First-principles data

DFT-PBEsol predicts that NbO<sub>4</sub>Ru in Cmmm has a volume of the conventional unit cell of 132.4 Å³ and a number of formula units Z of 2.
DFT-r2SCAN gives AlLaO<sub>3</sub> in R3m a conventional cell volume (hexagonal axes, 15 atoms) of 203.0 Å³.
DFT-PBEsol gives BaIn<sub>2</sub>Mg<sub>6</sub> in P4/mmm a unit cell volume of 235.7 Å³ and a number of atoms in the cell of 9.
DFT-PBEsol predicts that LaPtSbO6 in P312 has a cell volume (9 atoms) of 124.4 Å³ and a volume per atom of 13.82 Å³.